La$_{3}$Sc$_{2}$AlO$_{9}$ [C2/c, #15] by SCAN -> magnetic moment per atom 0.00 Bohr magnetons per atom